[LDA] C₂SiTi (P6₃mc): conventional cell volume (Z = 2) = 90.30 Å³
[r²SCAN] zinc-blende GaSb (F-43m): conventional cell volume = 230.6 Å³, number of formula units Z = 4
[r2SCAN+U] HfMg₂O₄ (Fd3̄m): conventional cell volume = 636.7 Å³, number of formula units Z = 8
[SG4] Ga₂InMg₉ (P4/mmm): conventional cell volume (Z = 1) = 248.8 Å³, volume per atom = 20.73 Å³
[PET-MAD-S 1.6 (machine-learned potential)] Nb₂S₅ (Cmmm): conventional cell volume (14 atoms) = 348.3 Å³
[PBE] rhodium dioxide (RhO₂) (Fm3̄m): conventional cell volume (12 atoms) = 119.2 Å³, volume per atom = 9.931 Å³
[PBE] B₄GdIr₄ (P4₂/n): conventional cell volume (Z = 2) = 233.1 Å³, volume per atom = 12.95 Å³
[r2SCAN+rVV10] AsCu₂ (Fm3̄m): conventional cell volume = 179.2 Å³, number of atoms in the cell = 12
[PBE0] K2NiF4-type Rb2ZnF4 (I4/mmm): conventional cell volume = 239.3 Å³, number of formula units Z = 2
[r2SCAN+rVV10] Ga₃GeTe₂ (R3m): conventional cell volume (hexagonal axes, 18 atoms) = 495.9 Å³
[r²SCAN] Bi₂Sc₃Te (P3̄m1): conventional cell volume (Z = 1) = 159.7 Å³, volume per atom = 26.61 Å³
[CHGNet 0.3.0 (machine-learned potential)] CuAu-ordered AlGaN₂: conventional cell volume (4 atoms) = 44.67 Å³, volume per atom = 11.17 Å³
[HSE06] CoPd2PtS6 (R-3): conventional cell volume (hexagonal axes) = 512.7 Å³, number of formula units Z = 3
[BLYP] AgRhSnZr (F4̄3m): conventional cell volume = 312.8 Å³, number of atoms in the cell = 16
[HSE06] IrRhCuSi (F-43m): conventional cell volume (Z = 4) = 200.0 Å³
[HSE06] Ag₂CdSiTe₄ (I4̄2m): conventional cell volume (Z = 2) = 506.3 Å³, volume per atom = 31.65 Å³